Computed values

Q: What does r2SCAN meta-GGA give for YScAl2 (Fm-3m)?
A: The imaginary part of the dielectric constant due to interband transitions at 0.5 eV is 7.8, the imaginary part of the dielectric constant due to interband transitions at 0.75 eV is 12, the imaginary part of the dielectric constant due to interband transitions at 1 eV is 18, the imaginary part of the dielectric constant due to interband transitions at 1.25 eV is 26, the imaginary part of the dielectric constant due to interband transitions at 1.5 eV is 39 and the imaginary part of the dielectric constant due to interband transitions at 2 eV is 30.

Q: What does r2SCAN meta-GGA give for Ca₂Pd₂As (Immm, orthorhombic)?
A: The imaginary part of the dielectric constant due to interband transitions at 0.5 eV is 2.7, the imaginary part of the dielectric constant due to interband transitions at 0.75 eV is 6.4, the imaginary part of the dielectric constant due to interband transitions at 1 eV is 9.9, the imaginary part of the dielectric constant due to interband transitions at 1.25 eV is 12, the imaginary part of the dielectric constant due to interband transitions at 1.5 eV is 8.4 and the imaginary part of the dielectric constant due to interband transitions at 2 eV is 20.